DFT results

Crystal	Symmetry	Method	Result
BaCaZn2	P4/mmm	r2SCAN meta-GGA	energy above hull 59 meV/atom; cohesive energy 1.94 eV/atom; states at Fermi level 0.75 per eV per atom; unenhanced Sommerfeld coefficient 7.04 mJ/(mol K²); density 4.43 g/cm³
MgZrIrAl	F-43m	DFT (PBEsol)	lowest optical phonon at the zone centre (negative if imaginary) 150.5 cm⁻¹; mean electronic relative permittivity 19.41; mean linear thermal expansion coefficient at 300 K 9.324 10⁻⁶/K; mean Grüneisen parameter at 300 K 1.827; heat capacity at constant pressure at 300 K 91.72 J/(mol K); entropy at 298.15 K 114.40 J/(mol K)